Computed values

TaLi5O5 (C2/m); r2SCAN; square root of the a-axis mean-square displacement of O at 298 K: 0.086 Å; b-axis RMS displacement of O at 298 K: 0.086 Å; u_rms,∥c(O, 298 K): 0.084 Å
GST124 (R3m); r2SCAN+rVV10; u_rms,∥c(Ge, 298 K): 0.129 Å; u_rms,⊥c(Ge, 298 K): 0.123 Å; u_rms,∥c(Sb, 298 K): 0.148 Å; u_rms,⊥c(Sb, 298 K): 0.117 Å; u_rms,∥c(Te, 298 K): 0.116 Å; u_rms,⊥c(Te, 298 K): 0.110 Å
NiNbSi (Pnma); r2SCAN; square root of the a-axis mean-square displacement of Si at 298 K: 0.064 Å; b-axis RMS displacement of Si at 298 K: 0.059 Å; u_rms,∥c(Si, 298 K): 0.068 Å
Cs2ThF6 (Immm); r2SCAN; square root of the a-axis mean-square displacement of Cs at 298 K: 0.139 Å; b-axis RMS displacement of Cs at 298 K: 0.131 Å; u_rms,∥c(Cs, 298 K): 0.146 Å; square root of the a-axis mean-square displacement of Th at 298 K: 0.087 Å; b-axis RMS displacement of Th at 298 K: 0.104 Å; u_rms,∥c(Th, 298 K): 0.108 Å